r2SCAN+rVV10 predicts that rhombohedral NaGeI3 in R3c, no. 161 has a volume of the unit cell (hexagonal axes) of 1089 Å³ and a number of atoms in the cell of 30.

TM gives Mg5S4Te in I-4m2 a volume of the unit cell of 484.3 Å³, a number of atoms in the cell of 20 and a volume per atom of 24.22 Å³.